Computed values

r2SCAN+rVV10 run on C₁₄H₁₁N₃S in C2, No. 5 finished: m_e* along b = 3.6 m₀, effective electron mass at 2° to the a direction = 4.0 m₀, effective electron mass at 2° to the ab-plane normal = 18 m₀
r2SCAN+rVV10 run on C₇H₆O₄ in P-1, No. 2 finished: conduction-band effective mass at 20° from [11−1] = 1.5 m₀, conduction-band effective mass at 14° from [1−10] = 3.5 m₀, electron effective mass in a direction tilted 17 degrees from the c axis = 6.8 m₀
r2SCAN run on CuMgO2 in Cmme finished: m_e* along b = 0.59 m₀, electron effective mass m_e* along the a direction = 1.3 m₀, electron effective mass along c = 3.2 m₀
r2SCAN run on Ra₃Ti₂O₇ in I4/mmm, No. 139 finished: m_e* in the ab plane = 0.51 m₀
r2SCAN+U run on BiNiF₅ in C2/c, No. 15 finished: m_e* along b = 1.2 m₀, electron effective mass along c = 6.8 m₀, electron effective mass perpendicular to the bc plane = 27 m₀
r2SCAN run on Mg₂NbN₃ in Cmc2₁, No. 36 finished: electron effective mass along c = 0.44 m₀, m_e* along b = 2.6 m₀, electron effective mass m_e* along the a direction = 2.6 m₀
r2SCAN run on Ag₂ZrF₆ in C2/c, No. 15 finished: conduction-band effective mass at 11° from [101] = 0.55 m₀, m_e* along b = 0.57 m₀, conduction-band effective mass at 7° from [10−1] = 0.71 m₀
r2SCAN run on NaAlB₁₄ in Imma, No. 74 finished: electron effective mass m_e* along the a direction = 0.31 m₀, m_e* along b = 0.58 m₀, electron effective mass along c = 1.4 m₀
r2SCAN+U run on AcCoSeO₆ in P312, No. 149 finished: m_e* in the ab plane = 1.6 m₀, electron effective mass along c = 2.9 m₀
r2SCAN+U run on MgTi₄O₈ in P1, No. 1 finished: effective electron mass along a direction 3° from [010] = 2.2 m₀, effective electron mass at 5° to the ab-plane normal = 24 m₀, effective electron mass at 16° to the a direction = 46 m₀
r2SCAN+rVV10 run on C₁₃H₂₂O₂ in P2₁, No. 4 finished: m_e* along b = 1.5 m₀, m_e* at 21° from the (100) plane normal = 4.2 m₀, conduction-band effective mass at 16° from [10−1] = 14 m₀
r2SCAN+rVV10 run on BaBS₃ in P1, No. 1 finished: m_e* at 13° from the (100) plane normal = 0.69 m₀, effective electron mass at 20° to the ab-plane normal = 2.5 m₀, effective electron mass along a direction 20° from [010] = 2.6 m₀
r2SCAN+rVV10 run on Cs4SnSiSe6 in Cm finished: m_e* along b = 1.2 m₀, effective electron mass along c* = 1.4 m₀, electron effective mass m_e* along the a direction = 4.4 m₀
r2SCAN run on Ca₃Ce₂PuP₆ in C2/m, No. 12 finished: m_e* along b = 33 m₀
r2SCAN+rVV10 run on CaMg5(CO3)(PO4)3(OH) in P-1 finished: effective electron mass at 15° to the ab-plane normal = 0.52 m₀, conduction-band effective mass at 24° from [110] = 0.56 m₀, conduction-band effective mass at 16° from [1−10] = 0.60 m₀
r2SCAN+rVV10 run on CsBBr₄ in Cmcm, No. 63 finished: m_e* along b = 1.5 m₀, electron effective mass m_e* along the a direction = 2.1 m₀, electron effective mass along c = 2.5 m₀
r2SCAN+rVV10 run on MgWO₃(TeO₃) in R3, No. 146 finished: m_e* in the ab plane = 0.85 m₀, electron effective mass along c = 1.2 m₀
r2SCAN+rVV10 run on Rb₂SnIBr₅ in I4mm, No. 107 finished: m_e* in the ab plane = 0.35 m₀, electron effective mass along c = 0.28 m₀
r2SCAN+rVV10 run on Cs₂PoS₂ in Cmc2₁, No. 36 finished: electron effective mass m_e* along the a direction = 0.36 m₀, electron effective mass along c = 0.44 m₀, m_e* along b = 10 m₀
r2SCAN run on K₂Zn(H₂P₂O₇)₂·2H₂O in P-1, No. 2 finished: conduction-band effective mass at 8° from [011] = 0.50 m₀, conduction-band effective mass at 15° from [11−1] = 0.52 m₀, conduction-band effective mass at 16° from [1−10] = 0.55 m₀
r2SCAN run on YMoN₃ in Ama2, No. 40 finished: electron effective mass m_e* along the a direction = 0.55 m₀, electron effective mass along c = 0.62 m₀
r2SCAN run on AgAuCr₂Se₄ in P-6m2, No. 187 finished: m_e* in the ab plane = 0.60 m₀, electron effective mass along c = 1.4 m₀
r2SCAN run on CuPdO₃ in P-1, No. 2 finished: effective electron mass at 22° to the a direction = 2.1 m₀, electron effective mass in a direction tilted 21 degrees from the c axis = 2.9 m₀, electron effective mass at 3° from the normal to the ac plane = 10 m₀
r2SCAN+rVV10 run on K₃TlTh₂S₆ in C2/m, No. 12 finished: m_e* along b = 0.68 m₀, electron effective mass along c = 0.71 m₀